Q: What does r²SCAN give for La2Pt4CuP3 (space group P-4m2)?
A: The mean interband ε2 from 800 to 2500 nm is 23.

Task: estimate the r2SCAN shifted to the HSE06 gap result for Sc7Cl12 (space group R3).
Answer: calculated onset above band gap 0.03 eV, onset of direct absorption at 10 per μm 1.73 eV, direct absorption at 589 nm 17 per μm and efficiency of an ideal solar cell 0.5 μm thick by direct absorption 31.0 %

Q: What does r²SCAN give for Mn7C3 (space group Pnma)?
A: The largest atomic moment is 3.10 μB, the magnetisation is 0.00 T and the size of the spin polarisation at Fermi level is 0.00 %.

Task: estimate the HSE06 result for CsCuRhBr6 (space group C2).
Answer: sizes of the largest moments within atomic spheres (Cu) 0.61 μB

Task: estimate the r2SCAN+rVV10 result for La3Au3Bi4(100) surface (space group I-43d) (terminated by a half layer of La2Au2 over 2 Bi).
Answer: work function 3.96 eV

Q: What does r²SCAN give for Na4BeAlSi4O12Cl (space group I-4) (remark: signs depend on the cell's orientation)?
A: The second-harmonic coefficient (d14) is 0.38 pm/V and the second-harmonic coefficient (d31) is 0.05 pm/V.

Q: What does EAM (force field) give for Ta2MoFe (space group P4/mmm)?
A: The elastic constant C44 is 84.90 GPa, the Poisson's ratio (Hill average) is 0.334, the longitudinal speed of sound in a polycrystal is 4.471 km/s, the transverse speed of sound in a polycrystal is 2.235 km/s and the elastic Debye temperature is 300.1 K.

Q: What does r²SCAN give for Ca3NiCu2 (space group Pnma)?
A: The nearest neighbours (Ni–Cu) is 2.39 Å and the nearest neighbours (Ca–Ni) is 2.90 Å.

Q: What does r²SCAN give for ZrTi2(30-31) surface (space group P6/mmm)?
A: The work function is 3.20 eV.

Task: estimate the r²SCAN result for ordered Zr0.5Ti0.5Au2 (space group P4/mmm).
Answer: absorption of a small sphere in water (400 to 700 nm) 14 μm²/μm³ and absorption of a small sphere in water (700 to 1350 nm) 4.5 μm²/μm³

Q: What does r2SCAN+SOC give for electron transport in Tl2HgGeTe4 (space group I-42m) (remark: The undoped crystal's own electrons and holes change the coefficient by 10 μV/K or more up to 10¹⁸ per cm³ at 300 K, up to 10¹⁹ at 600 K and up to 10²⁰ at 900 K, and the second set's often at heavier doping and lower temperature too. Those values hang on the gap, and on giving electrons and holes the same relaxation time. r2SCAN usually makes a gap too narrow. HSE06 gives these bands a gap of 0.32 eV)?
A: The Seebeck coefficient at 300 K (doping 1e+18 per cm³) is -227 μV/K, the Seebeck coefficient at 300 K (doping 1e+19 per cm³) is -177 μV/K, the Seebeck coefficient at 300 K (doping 1e+20 per cm³) is -60 μV/K and the Seebeck coefficient at 300 K (doping 1e+21 per cm³) is -33 μV/K.

Task: estimate the PBEsol result for BaAgCrTe3(010) surface (space group P2_1/m) (8.5 Å film).
Answer: net moment 0.50 μB per atom

Task: estimate the r²SCAN result for K2ZnNp3O12 (space group C2/m).
Answer: energy above hull 76 meV/atom, cohesive energy 5.33 eV/atom, density 5.52 g/cm³ and formation energy with spin-orbit coupling -2.591 eV/atom

Task: estimate the r²SCAN result for LiTaN2 (space group I-42d) (remark: doubtful).
Answer: hole mass (harmonic mean over directions) 1.587 m_e

Task: estimate the a dielectric-dependent hybrid+SOC result for the junction between lanthanum aluminate and lanthanum gallate on a (001) LaGaO3 substrate.
Answer: hole barrier from the first layer into the second 0.178 eV, calculated first layer's gap 5.358 eV and calculated second layer's gap 5.822 eV

Q: What does HSE06 give for BiFeTaO6 (space group P42nm)?
A: The calculated band gap is 0.57 eV.

Task: estimate the HSE06 result for K2Cu3Zn(PO4)3F (space group P2_1/m).
Answer: calculated band gap 4.05 eV

Task: estimate the r²SCAN result for CaZrO3 (space group R3c) (at 600 K).
Answer: lattice thermal conductivity 4.4 W/(m K), isotopically pure lattice thermal conductivity 4.4 W/(m K), lattice thermal conductivity in 100 nm grains 3.4 W/(m K), lattice thermal diffusivity 1.5 mm²/s, isochoric heat capacity 2.94 MJ/(m³ K) and heat capacity weighted anharmonic linewidth percent of frequency 4.4

Task: estimate the r²SCAN result for Ca3Au4P2 (space group C2/m).
Answer: resistivity times mean free path along worst axis 602 ×10⁻¹⁶ Ω m²

Task: estimate the r²SCAN result for Rb2KPuO5 (space group Immm).
Answer: shear modulus 13.2 GPa, Young's modulus 36.1 GPa, Poisson ratio 0.37, density 5.14 g/cm³, hydrostatic bulk modulus 42.8 GPa and universal anisotropy index 8.1

Task: estimate the HSE06+SOC result for the junction between ZnS0.3125Se0.5Te0.1875 and AlAs0.75P0.1875Sb0.0625 on a (110) Ge substrate.
Answer: hole barrier from the first layer into the second -0.374 eV, calculated first layer's gap 2.105 eV and calculated second layer's gap 1.839 eV

Task: estimate the r2SCAN+rVV10 result for Th2RuSe (space group R-3m).
Answer: mean Bader basin volume (Th) 23.7 Å³, mean Bader basin volume (Ru) 27.0 Å³ and mean Bader basin volume (Se) 30.9 Å³

Task: estimate the r2SCAN+D3(BJ)-ATM+SOC result for BaLaZn2Si2 (space group P-3m1) (+2% biaxial strain in the (0001) plane, other dimensions held).
Answer: density of states within about 0.2 eV of the Fermi level 0.530 states/eV per atom, energy relative to the unstrained cell 9.928 meV/atom and mean in-plane stress, positive in tension 3.130 GPa

Q: What does r2SCAN+U give for FeCr2Ti3(PO4)6 (space group P1)?
A: The log moment slope with log volume is 0.07 and the hydrostatic bulk modulus is 120 GPa.

Task: estimate the r2SCAN+U result for Cs2CaPuBr6 (space group Fm-3m).
Answer: volume 39.6 Å³ per atom

Task: estimate the r²SCAN result for Hg2Zn2S3Te (space group P3m1).
Answer: volume 24.7 Å³ per atom

Task: estimate the HSE06 result for F replacing O in cubic antiperovskite K3OI.
Answer: transition level above valence band (+1/0) 2.30 eV and transition level below conduction band (+1/0) 0.08 eV

Q: What does HSE06 give for the (110) surface of Ge2O3F2 (space group P-1) (ending in O over F (out of GeF), half a plane of F, Ge (out of GeF), Ge, O and O, from the bulk band edges)?
A: The surface ionization energy is 9.21 eV.

Task: estimate the PBEsol result for β-BiFeO3(100) surface (space group Pnma) (11.1 Å film) (remark: not the ground state; doubtful).
Answer: work function 4.45 eV
When BiFeO3 (R3c) is measured, the work function is 4.8 eV.

Task: estimate the r²SCAN result for Mn5NiPd6 (space group Immm).
Answer: resistivity times mean free path along worst axis 31.0 ×10⁻¹⁶ Ω m²

Q: What does r2SCAN+rVV10 give for K2U2NpS6 (space group C2/m)?
A: The spin polarisation of current is 100 %.

Task: estimate the r2SCAN+rVV10 result for C7H13O8N (space group P1).
Answer: electron density of states mass 8.6 m_e, effective density of conduction states at 300 K 6.3e+20 per cm³, distance to the next conduction band 0.36 eV, hole mass 15 m_e, hole density of states mass 16 m_e and effective density of valence states at 300 K 1.6e+21 per cm³